DFT results

cubic Ga3RuBa (space group Pm-3m) by r2SCAN meta-GGA -> reflectance at a wavelength of 450 nm 43 %, reflectance at a wavelength of 550 nm 43 %, reflectance at a wavelength of 633 nm 43 %, reflectance at a wavelength of 650 nm 42 %